DFT results

LaO$_{2}$SV in P4/mmm | GGA-PBEsol | unit cell volume (Z = 1): 70.60 Å³
GaInOs$_{2}$Zn$_{4}$ in R$\bar{3}$m | PET-MAD-S 1.6 (machine-learned potential) | unit cell volume (hexagonal axes): 351.7 Å³ | number of formula units Z: 3
Ag$_{2}$Cd$_{3}$Pd$_{4}$ in Immm | MACE-MPA-0 (machine-learned potential) | unit cell volume (18 atoms): 313.5 Å³
Ce$_{2}$H$_{4}$Te in R$\bar{3}$m | GGA-PBEsol | unit cell volume (hexagonal axes, 21 atoms): 309.2 Å³
KNb2O5 in I41/amd | r²SCAN | unit cell volume: 399.0 Å³ | number of atoms in the cell: 32 | volume per atom: 12.47 Å³
Hf2TiWN4 in P2/m | GGA-PBE | unit cell volume: 86.29 Å³ | number of formula units Z: 1
Mg3ZnSe4 in P-43m | r2SCANh | unit cell volume (8 atoms): 202.4 Å³ | volume per atom: 25.30 Å³
C$_{6}$H$_{12}$N$_{2}$O$_{8}$ in P$\bar{1}$ | rVV10 | unit cell volume: 246.3 Å³ | number of atoms in the cell: 28
CdI$_{6}$Mg$_{2}$ in C2/m | r2SCAN+D3(BJ) | unit cell volume: 632.7 Å³ | number of atoms in the cell: 18
Ti2TaVN6 in P-4m2 | r²SCAN | unit cell volume (80 atoms): 855.2 Å³
IrS$_{4}$ in P2$_{1}$/c | r2SCAN+rVV10 | unit cell volume (10 atoms): 186.2 Å³ | volume per atom: 18.62 Å³
Ag$_{3}$H$_{4}$Na in Pmmm | GGA-PBE | unit cell volume: 90.43 Å³ | number of formula units Z: 1
ordered InSb$_{0.5}$As$_{0.5}$ in P3m1 | r²SCAN | unit cell volume (8 atoms): 252.7 Å³
AlCu$_{2}$GaO$_{4}$ in P$\bar{3}$m1 | GGA-PBEsol | unit cell volume: 83.46 Å³ | number of atoms in the cell: 8
InN$_{2}$Sc in R$\bar{3}$m | WC | unit cell volume (hexagonal axes): 144.5 Å³ | number of formula units Z: 3 | volume per atom: 12.04 Å³
Au$_{2}$Ge$_{7}$La$_{4}$Ni$_{6}$Si in I$\bar{4}$2m | HSE | unit cell volume: 708.3 Å³ | number of atoms in the cell: 40